Calculated properties

With r²SCAN+U, we obtain for Y2TiVO6 (space group P21/c) (at 600 K) a frequency below which heat is carried (50%) of 64 cm-1 and a frequency below which heat is carried (90%) of 249 cm-1. Calculations on InAgPt2 (space group Cmmm) with r2SCAN yield a colour CIELAB (L*) of 80, a colour CIELAB (a*) of 1, a colour CIELAB (b*) of 5 and a colour CIELAB (C*) of 5. With r2SCAN, we obtain for Al2Mg6Ba (space group P4/mmm) a wavelength (dip in reflectance) of 500 nm and a reflectance (dip in reflectance) of 69 %. With HSE06 with r²SCAN's spin-orbit shift, we obtain for monolayer BiBrTe stacked on monolayer HfNBr a calculated lower sheet's gap of 2.97 eV and a calculated upper sheet's gap of 1.41 eV. With r2SCAN, we obtain for Al4PtCoY2 (space group Amm2) an interband ε2 (0.5 eV) of 45, an interband ε2 (0.75 eV) of 32, an interband ε2 (1 eV) of 21, an interband ε2 (1.25 eV) of 17, an interband ε2 (1.5 eV) of 23 and an interband ε2 (2 eV) of 19. With r2SCAN, we obtain for Pd2CuAgF8 (space group P-1) a nearest neighbours (Cu–F) of 1.89 Å, a nearest neighbours (Pd–F) of 1.95 Å and a nearest neighbours (Ag–F) of 2.28 Å. Calculations on MoNbRbO6 (space group P3) with r2SCAN yield an electron mass (in the ab plane) of 5.0 m_e. Calculations on Mn5ON4 (space group Immm) with r2SCAN yield a mean Bader charge (Mn) of 1.53 e, a mean Bader charge (O) of -1.37 e and a mean Bader charge (N) of -1.56 e. With r²SCAN+rVV10, we obtain for Rb2HfI2Cl4 (space group I4/mmm) an energy above hull of 20 meV/atom, a cohesive energy of 3.85 eV/atom, a density of 4.13 g/cm³ and a formation energy with spin-orbit coupling of -2.012 eV/atom. With PBEsol, we obtain for AlScBi2O6 (space group R3) (remark: without LO-TO splitting) a top optical phonon of 692 cm⁻¹. With r2SCAN, we obtain for Ir3Ni2Tb (space group P6/mmm) an energy of formation of -0.46 eV per atom. With r²SCAN with HSE06 band edges, we obtain for Ni replacing Zn in Zn2BaSi2O7 (space group Cmcm) an emission width at 300 K (electron capture at charge +1) of 0.79 eV. With r2SCAN, we obtain for Hf2NbRh (space group P4/mmm) a field gradient Vzz (Hf) of 5.11 ×10²¹ V/m², a field gradient's asymmetry (Hf) of 0.43, a quadrupole coupling size (Hf) of 417 MHz, a highest NQR line (Hf) of 87.6 MHz, a field gradient Vzz (Nb) of -6.36 ×10²¹ V/m² and a field gradient's asymmetry (Nb) of 0.00. With Stillinger-Weber (force field), we obtain for HgCd3Se4 (space group Pm) ((100) plane strained biaxially by -3.6%) a volume of 26.4 Å³ per atom. Calculations on Zn3HgSe4 (space group Pmn2_1) (evaluated at temperature T = 300 K) with r²SCAN+rVV10 yield a frequency below which heat is carried in 100 nm grains (50%) of 60 cm-1 and a frequency below which heat is carried in 100 nm grains (90%) of 111 cm-1. Calculations on Zn substituting for Al (site 2 of 2) in HgAl2S4 (space group I-4) (1 in 16) with optPBE-vdW yield a net spin moment of the cell of 0.999 μB and a largest spin moment on one atom of 0.084 μB. With PET-OMAD-S (machine-learned potential), we obtain for ZrBa2GeO6 (space group Fm-3m) a volume of 13.1 Å³ per atom. With r²SCAN+rVV10, we obtain for Bi2Zn2Sr (space group Fmmm) a states at the Fermi level per eV per atom of its element (Sr 4d) of 0.16, a states at the Fermi level per eV per atom of its element (Zn 3d) of 0.005, a states at the Fermi level per eV per atom of its element (Bi 6s) of 0.027 and a states at the Fermi level per eV per atom of its element (Bi 6p) of 0.35. Calculations on the (110) surface of Cr3N2 (space group I4/mmm) with r²SCAN+rVV10 yield a surface energy of 2.03 J/m². Calculations on La4GePSe2 (space group P2/m) with r²SCAN+rVV10 yield a mean Bader charge (La) of 1.62 e, a mean Bader charge (Ge) of -1.86 e, a mean Bader charge (P) of -1.82 e and a mean Bader charge (Se) of -1.40 e. With r2SCAN, we obtain for IrFe4Cr (space group F-43m) a net moment of 1.26 μB per atom. Calculations on Na2Si2Se5 (space group Cmcm) with r²SCAN+rVV10 yield an energy of formation of -0.85 eV per atom. With r2SCAN, we obtain for SrCaAu10 (space group Pmmm) a permittivity at 633 nm (ε1) of -4.8 and a permittivity at 633 nm (ε2) of 13. With r2SCAN, we obtain for GaI2(100) surface (space group C2) (20.6 Å slab) a surface electron affinity of 3.87 eV.